First-principles data

r2SCAN meta-GGA gives the strontium calcium germanide SrCaGe₂ (Pmc2₁, orthorhombic) a mean Bader charge on strontium atoms of 1.29 e, a mean Bader charge on calcium atoms of 1.34 e and a mean Bader charge on germanium atoms of -1.32 e.
r2SCAN+rVV10 shifted to the HSE06 gap gives RbPu2Br6 (P-31m) a theoretical absorption onset relative to the band gap of 0.00 eV, a direct optical absorption onset E_onset at 10 μm⁻¹ of 0.65 eV and an α_dir(589 nm) of 0.33 per μm.
HSE06 hybrid DFT gives Ag₂HgPbS₂Te₂ (C2, monoclinic) (remark: doubtful) a theoretical band gap of 0.20 eV.
r2SCAN meta-GGA gives the titanium niobium indium carbide Ti₄Nb₂In₂C (I4/mmm, tetragonal) a worst-axis resistivity scaling figure of merit ρ_0 × λ of 25.7 ×10⁻¹⁶ Ω m².
r2SCAN+rVV10 predicts that amorphous Sb15Ge13Te48Se24 (remark: a learned potential made the glass; this method failed its lab check; its conductivities tend to be low) has an AF thermal conductivity at 600 K of 0.134 W m⁻¹ K⁻¹.
r2SCAN+rVV10 predicts that Pb₂ZrTiO₆ (110) [perovskite (100)] on top of Ge (100) has an interfacial work of separation of 0.943 J m-2, a minimum atom–atom distance between film and substrate of 1.90 Å and an interfacial dipole of -1.63 eV.
AM05 predicts that the indium antimonide InSb (+1.2% [001] uniaxial strain) has a theoretical band gap of 0.00 eV. Experiment gives unstrained InSb (zincblende, F-43m) a band gap of 0.17 eV (300 K).
HSE06 with spin-orbit coupling predicts that Hf₅CO₈ (P3̄m1, trigonal) has a minimum direct gap minus fundamental gap from HSE06 with spin-orbit coupling of 0.54 eV and an E_g(HSE06) − E_g(HSE06+SOC) of 0.06 eV.
r2SCAN+rVV10 gives C13H11BrN2O3S (P21) a number of electrons in occupied 2p states per C atom of 2.7, a centroid of the occupied C 2p PDOS (E_VBM = 0) of -5.17 eV, a number of electrons in occupied 1s states per H atom of 0.6, a centroid of the occupied H 1s PDOS (E_VBM = 0) of -6.56 eV, a number of electrons in occupied 2p states per O atom of 4.8 and a centroid of the occupied O 2p PDOS (E_VBM = 0) of -4.10 eV.
r2SCAN-L predicts that the Nb-Pt-In compound NbPtIn (F4̄3m, cubic) has an E_form of -0.46 eV/atom.
r2SCAN+rVV10 predicts that LaSe (100) on top of InGaZnO₄ (112̄0) has a minimum atom–atom distance between film and substrate of 2.10 Å and an interfacial dipole of -1.39 eV.
PBEsol+DMFT gives ZrVS₃Se (Pm, monoclinic) (ε = +1.5% along [010], all other strain components zero) a highest long-lived on-site d-electron moment in the paramagnetic (PM) phase of 1.061 Bohr magnetons, a largest equal-time local magnetic moment of any d shell of 1.954 Bohr magnetons and a m*/m_band of 1.945.
r2SCANh gives the titanium tin oxide Ti₁₅SnO₃₂ (P4̄m2, tetragonal) a cell volume per atom of 11.4 A^3/atom.
optPBE-vdW predicts that InGa3Sb2As2 (R3m) (at 8 GPa) has a G_VRH of 28.55 GPa, an E_Hill of 76.70 GPa, an elastic modulus C11 of 125.2 GPa, an elastic modulus C12 of 63.29 GPa, an elastic modulus C13 of 54.50 GPa and an elastic modulus C33 of 139.6 GPa.
r2SCAN meta-GGA gives the silver magnesium rhodium fluoride AgMgRhF₆ (P3̄1c, trigonal) (300 K) a phonon frequency at which cumulative κ_lat reaches 50% of the total of 52 1/cm and a phonon frequency at which cumulative κ_lat reaches 90% of the total of 200 1/cm.
r2SCAN meta-GGA gives LaCdSbO (P4/nmm) (remark: without LO-TO splitting) a highest optical phonon frequency at Γ of 367 1/cm.